DFT results

- La3Au9Sn2 intermetallic in Immm: r²SCAN unscreened plasma energy of free electrons 3.49 eV, least unscreened plasma energy over polarisations 2.90 eV, lowest plasmon 11.58 eV, plasmonic quality −ε1/ε2 at 633 nm 0.61, sunlight absorbed by an opaque piece 35 %, daylight through a 10 nm film 31 %
- La2Ni4AsP3 in P-4m2: r²SCAN absorption of a small sphere in water (400 to 700 nm) 16 μm²/μm³, absorption of a small sphere in water (700 to 1350 nm) 7.6 μm²/μm³
- barium copper ruthenium oxide (BaCuRuO5) in C2/c: r2SCAN+U states at the Fermi level per eV per atom of its element (Ba 5d) 0.046, states at the Fermi level per eV per atom of its element (Cu 3d) 0.13, states at the Fermi level per eV per atom of its element (Ru 4d) 0.93, states at the Fermi level per eV per atom of its element (O 2p) 0.26
- iron nickel aluminum boride (Fe8Ni12Al3B6) in Fm-3m: r²SCAN volume 10 Å³ per atom
- Ca3B2N4 in I213, Ca-site Na (Na_Ca): r2SCAN, against HSE06's band edges defect's acceptor level, above the valence-band top 1.48 eV, defect's deepest level, from the nearer band edge 1.48 eV
- Mn2Co intermetallic in C2/m: r²SCAN states at the Fermi level 0.59 per eV per atom
- yttrium silver gold oxide (Y2AgAuO4) in P-6m2: r²SCAN largest longitudinal e 0.07 C/m², largest longitudinal d 0.6 pC/N, largest shear d 1.2 pC/N, size of hydrostatic d 0.0 pC/N, largest longitudinal g 6.1 mV m/N, largest thickness coupling k2 0.0 %
- Cu2ZnSi0.75Ge0.25Te4 in I-42m, random mixed crystal: r2SCAN+rVV10 formation energy -0.2 eV per atom